Simulation summary

SrCd2N2 (P-3m1) by LAK => mean atomic volume 17 A^3/atom
PdPt2Cu5 (No. 139) by r2SCAN meta-GGA => N(EF) with SOC 0.30 per eV per atom
V2Rh5Ga (Pbam) by r2SCAN meta-GGA => V 3d orbital occupancy per atom 3.7, barycentre of the filled part of the V 3d band referenced to the Fermi energy -2.64 eV, Rh 4d orbital occupancy per atom 8.3, barycentre of the filled part of the Rh 4d band referenced to the Fermi energy -3.20 eV, Ga 4s orbital occupancy per atom 1.1, barycentre of the filled part of the Ga 4s band referenced to the Fermi energy -7.78 eV
Sc2Au4ZnSn (No. 166) by r2SCAN meta-GGA => modulus of elasticity in shear 19.9 GPa, Young's modulus (Y) 56.5 GPa, Poisson's ratio 0.42, density ρ 11.9 g/cm3, incompressibility K 113 GPa, universal elastic anisotropy (AU) 8.7
Zr3VF15 (No. 167) by HSE06 hybrid DFT => calculated E_gap 3.7 eV
amorphous C:H (30 at.% H, ρ = 2.146 g/cm³) by r2SCAN+rVV10 (remark: a learned potential made the glass) => Young's modulus (Y) 214 GPa, mean coordination number ⟨r⟩ 3.32, average bond length d_avg 1.460 Å, formation energy per atom (E_form) 0.277 eV atom⁻¹, hydrostatic pressure P 8.3 GPa
Li2BaSrSb2 (No. 164), (11-20) facet, 12.1 Å film by DFT (PBEsol) => surface ionization potential (IP) 3.6 eV
TiPd4Zn5 (No. 123) by r2SCAN meta-GGA (remark: elastically unstable) => elastic stiffness constant C11 152 GPa, elastic stiffness constant C12 156 GPa, elastic stiffness constant C13 135 GPa, elastic stiffness constant C33 171 GPa, elastic stiffness constant C44 87.1 GPa, elastic stiffness constant C66 88.4 GPa
Ag2Fe(BO3)2 (P-1) by HSE06 hybrid DFT => magnitude of the largest Fe magnetic moment within atomic spheres 4.07 Bohr magnetons, magnitude of the largest Ag magnetic moment within atomic spheres 0.27 Bohr magnetons, magnitude of the largest O magnetic moment within atomic spheres 0.14 Bohr magnetons
Pb4CdS3Se2 (I4mm), +2.25% biaxial strain in the (110) plane, other dimensions held by HSE06 hybrid DFT => nearest-neighbor distance averaged over all atoms 2.782 Å, shortest center-to-vertex distance in the Se coordination polyhedron 2.779 Å, largest Se–ligand distance in the first coordination shell 3.502 Å
ordered Mg0.25Cd0.75Te (No. 121), In_Cd defect, site 2b at 0 0 0.5, in the growth that favours it most by r2SCAN+rVV10 with HSE06 band edges (remark: further charges may be stable) => defect formation energy at the valence band maximum (q = +1) -0.92 eV, defect formation energy at the valence band maximum (q = -1) 2.83 eV
Pd(111) on BaF2(111) (fluorite structure) by r2SCAN+rVV10 with HSE06 band edges => φBn 4.12 eV
gallium chloride (No. 167) by r2SCAN meta-GGA => incompressibility 41 GPa
Rb2ZnGeTe4 (I-42m), (110) surface by r2SCAN meta-GGA (remark: may be polar) => E_surf 0.6 J/m2
monoclinic barium bismuth oxide (No. 12) by r2SCAN meta-GGA => crystal elongation from the Wulff construction 1.08, flatness of the equilibrium crystal habit 1.063, relative area of the most exposed facet family in the Wulff construction 19 %, surface energy weighted by Wulff facet area fractions 0.65 J/m2, energy of formation for a particle 5 nanometres in size -1.910 eV atom⁻¹, sphericity of the Wulff shape 0.95
Ba5Nd8Mn4O21 (No. 87) by r2SCAN+U => average electron effective mass 2.30 m0